First-principles data

Crystal; Symmetry; Case; Theory; Remark; Result
BiTaO4; P-1; -; r²SCAN; -; energy separation between the two highest valence bands 0.23 eV
Ta2Te; P4/nmm; -; r2SCAN+rVV10; -; "Ta RMS displacement per axis at 0 K 0.030 Å; Te RMS displacement per axis at 0 K 0.036 Å"
NaTlS2; P-6m2; -; r²SCAN; -; "mass density 4.585 g cm⁻³; mean nearest-neighbour distance 2.584 Å; unit-cell edge length a 4.553 Å; lattice parameter c 5.879 Å; mean radius of the first coordination shell around the sulfur site 2.136 Å"
Ca2V2O7; C2/m; dysprosium dopant on a calcium site; r2SCAN with HSE06 band edges; further charges may be stable; FWHM at 300 K of the luminescence from hole capture by a centre of charge 0 0.68 eV
Ba2LaInSe5; Cmc21; -; r2SCAN+rVV10; -; "shear modulus G 21 GPa; modulus of elasticity in tension 52 GPa"
Cu2ZrBi2; P-3m1; -; SOGGA11; doubtful: it relaxed to a cell whose proportions differ from the given one's by over 8%; "electronic DOS in a window of about ±0.2 eV centered on the Fermi energy 0.530 states/eV per atom; Hill shear modulus 19.17 GPa; polycrystalline Young's modulus (Hill) 52.56 GPa; elastic modulus C11 113.0 GPa; elastic modulus C12 76.54 GPa; elastic modulus C13 53.16 GPa"
W2N3; Cm; -; r²SCAN; -; incompressibility 287 GPa
CaLaCuSe3; Cmcm; -; r2SCAN+rVV10; -; "average Bader volume of Ca 14.6 Å3; average Bader volume of La 21.2 Å3; average Bader volume of Cu 14.9 Å3; average Bader volume of Se 32.7 Å3"